Computed values

1. O6SnSr2Ti (space group I4/m): DFT-PBEsol conventional cell volume (Z = 2) 250.5 Å³
2. Al2B2La (space group P-3m1): vdW-DF-cx unit-cell volume 81.41 Å³, number of formula units Z 1, volume per atom 16.28 Å³
3. Hf2N6Nb3Ru (space group Amm2): DFT (r2SCAN) cell volume V 265.5 Å³, number of atoms in the cell 24
4. Al2CO (space group P-6m2): DFT (r2SCAN) unit cell volume 41.60 Å³, number of formula units Z 1, volume per atom 10.40 Å³
5. Hg5Zn2Se3Te4 (space group R3m): DFT-PBEsol unit cell volume (hexagonal axes, Z = 3) 1269 Å³
6. AuLiNa2Te2 (space group Ibam): DFT (r2SCAN) unit cell volume (24 atoms) 694.6 Å³
7. CdHgSe2 (space group P3m1): DFT-PBEsol volume of the conventional unit cell 114.6 Å³, number of formula units Z 1
8. EuTaS4 (space group C2/c): DFT-PBEsol cell volume (24 atoms) 518.3 Å³, volume per atom 21.60 Å³
9. CeCu2Si (space group Cmcm): DFT (r2SCAN) cell volume V 287.2 Å³, number of atoms in the cell 16, volume per atom 17.95 Å³
10. O6Pb2WZn (space group Fm-3m): DFT (r2SCAN) conventional cell volume (Z = 4) 513.9 Å³
11. NaAgCdSnS4 (space group I-4): DFT-PBEsol unit cell volume 399.3 Å³, number of formula units Z 2, volume per atom 24.95 Å³
12. AuCu3-type Pd3Pu: DFT (r2SCAN) cell volume (4 atoms) 70.80 Å³